DFT results

| compound | symmetry | case | functional | remark | r2SCAN CH4* dissociation barrier [eV] | r²SCAN barrier height Eb for dissociative chemisorption of gaseous CH4 [eV] | dissociative chemisorption energy of CH4 with fragments on neighbouring sites at the r²SCAN level [eV] | CH4 dissociation TS energy (r2SCAN) [eV] |
|---|---|---|---|---|---|---|---|---|
| La3MgCu3 | Cmcm | (130) surface | DFT (r2SCAN) | on (130), C next to La, H to Cu and La | 0.87 | 0.674 | -0.67 | 0.67 |